DFT results

intermetallic V3Mn4Al (Pmmm) by r2SCAN -> unit-cell volume (8 atoms) 108.5 Å³, volume per atom 13.56 Å³
ordered PtNiGa1.5Al1.5 (Pm) by PBE -> unit-cell volume (10 atoms) 153.4 Å³, volume per atom 15.34 Å³
C8H6CaO5 (P2_1/c) by r²SCAN+rVV10 -> unit-cell volume (80 atoms) 853.6 Å³
Na2H4TeO6 (Fdd2) by r²SCAN+rVV10 -> unit-cell volume 1022 Å³, number of formula units Z 8
intermetallic WNi2 (Immm) by PBEsol -> unit-cell volume (6 atoms) 72.13 Å³
KLaGeS4 (P2_1) by r²SCAN+rVV10 -> unit-cell volume (14 atoms) 366.7 Å³
zinc titanium bromide (ZnTiBr6) (R-3) by PET-OMat-S (machine-learned potential) -> unit-cell volume (hexagonal axes, Z = 3) 663.3 Å³, volume per atom 27.64 Å³
HfSi4C3Ge2 (Imm2) by LDA -> unit-cell volume (20 atoms) 287.8 Å³
InSbTe3 (R3m) by PBE+D3(BJ) -> unit-cell volume (hexagonal axes, Z = 3) 458.1 Å³
intermetallic Sc2CuGa2 (P4/mbm) by PBEsol -> unit-cell volume 173.3 Å³, number of formula units Z 2
PbSiO4 (P2_1) by MACE-MPA-0 (machine-learned potential) -> unit-cell volume (12 atoms) 192.3 Å³
RbAuSeS (Pmc2_1) by r²SCAN+rVV10 -> unit-cell volume (Z = 2) 218.6 Å³
GaAlAsBi (I2_12_12_1) by PBEsol -> unit-cell volume (16 atoms) 430.7 Å³
intermetallic La3Pb (Pm-3m) by r2SCAN -> unit-cell volume 131.3 Å³, number of formula units Z 1, volume per atom 32.83 Å³
intermetallic PtPd4Ag3Au (Imm2) by r2SCAN -> unit-cell volume (Z = 2) 287.4 Å³
ThCr2Si2-type BaRh2As2 (I4/mmm) by PBEsol -> unit-cell volume 208.7 Å³, number of formula units Z 2